orthorhombic PdPtRuMn (Pmmm, No. 47) by LDA (remark: not the ground state) → magnetic moment 2.72 μB per formula unit
trigonal Zr₂CS₂ (P3̄m1, No. 164) by r2SCAN → total spin moment 0.00 μB per formula unit
orthorhombic TaRbS₃ (Pnma, No. 62) by r2SCAN+rVV10 → magnetic moment per formula unit 0.00 μB
monoclinic LiKO₂ (P2₁/m, No. 11) by r2SCAN → total magnetic moment per formula unit 0.00 μB
K2Na6Bi2O4Te3 (P-1) by r2SCAN+rVV10 → magnetic moment 0.00 μB per formula unit
orthorhombic Au₄Th₃Si₄ (Immm, No. 71) by r2SCAN → total magnetic moment 0.00 μB/formula unit
rhombohedral Co₃Mn (R3̄m, No. 166) by HSE06 (remark: doubtful: the result may owe much to the strain of another method's geometry) → magnetic moment 9.17 μB per formula unit
orthorhombic NiCr₃Zr₂ (Cmcm, No. 63) by r2SCAN → net magnetic moment 2.31 μB per formula unit
orthopyroxene-type manganese metagermanate by LDA (remark: in its own antiferromagnetic order) → net magnetic moment 0.00 μB/formula unit
tetragonal Pd₄Mg₂GeSi (P4/mmm, No. 123) by r2SCAN → magnetic moment 0.00 μB per formula unit
tetragonal SnMg₂Sc (I4/mmm, No. 139) by r2SCAN+rVV10 → net magnetic moment 0.67 μB per formula unit
monoclinic copper molybdate (P2/c, No. 13) by r2SCAN+U → total magnetic moment per formula unit 0.00 μB